{"compound": "WCu2PbO6", "space_group": "Cmcm", "method": "Boltzmann equation in r²SCAN+U", "relative coherence contribution to the lattice thermal conductivity at 300 K (r2SCAN+U) [%]": 10, "average frequency-normalised phonon broadening at 300 K at the r2SCAN+U level [%]": 3.1}